First-principles data

| crystal | symmetry | theory | result |
|---|---|---|---|
| ZrTe | F4̄3m | PBEsol | unit-cell volume (Z = 4) 263.9 Å³ |
| BiSbSe4 | I41/acd | r2SCAN+rVV10 | unit-cell volume (Z = 16) 2869 Å³ |
| BiZnCsF₆ | P312 | r2SCAN+D4 | unit-cell volume 186.2 Å³; number of formula units Z 1 |
| V₄Ba₆SeS₁₅ | R3c | r2SCAN | unit-cell volume (hexagonal axes) 4636 Å³; number of formula units Z 6; volume per atom 29.72 Å³ |
| Co₂Cr₂V₃Ta | I4mm | PBEsol | unit-cell volume (Z = 2) 197.4 Å³; volume per atom 12.34 Å³ |
| ordered Sc₀.₅Al₀.₅N | P4̄m2 | PET-OMat-S (machine-learned potential) | unit-cell volume (4 atoms) 50.33 Å³ |
| BaSrAu2 | P4/mmm | MS-B86bl | unit-cell volume 121.0 Å³; number of formula units Z 1; volume per atom 30.25 Å³ |
| Bi₈NiZnRh₂ | I4/mmm | PET-OMat-S (machine-learned potential) | unit-cell volume (24 atoms) 629.9 Å³; volume per atom 26.25 Å³ |
| rutile TiO₂ | - | r2SCAN | unit-cell volume (Z = 2) 62.71 Å³ |
| ordered Cs₀.₇₅Rb₀.₂₅Br | Cmmm | PBEsol | unit-cell volume 719.5 Å³; number of atoms in the cell 16 |
| CuAg₄Ir₃ | P2/m | r2SCAN | unit-cell volume (8 atoms) 123.9 Å³ |
| ReMnO₄ | P1̄ | r2SCAN | unit-cell volume (Z = 2) 133.7 Å³ |
| IrCu6Ga | Fm-3m | r2SCAN | unit-cell volume 391.4 Å³; number of atoms in the cell 32 |
| MnZnF₆ | R3̄ | MACE-MPA-0 (machine-learned potential) | unit-cell volume (hexagonal axes) 314.6 Å³; number of atoms in the cell 24 |
| rock-salt SrO | Fm-3m | r2SCANh | unit-cell volume (Z = 4) 136.7 Å³ |
| Pt₂PdTe₆ | P3̄1m | r2SCAN+rVV10 | unit-cell volume (Z = 1) 223.6 Å³; volume per atom 24.84 Å³ |